r2SCAN with spin-orbit coupling, by independent particles and with the shift to HSE06's gap, at 589 nm run on orthorhombic LiBiSiO4 (Pnma, orthorhombic), gap: HSE06, wavelength: 589, thickness: 500 finished: index of refraction at λ = 589 nm with spin–orbit interaction (if hν is below the direct bandgap) = 2.07, optical birefringence at λ = 589 nm (spin-orbit interaction included, provided ħω is below the direct bandgap) = 0.084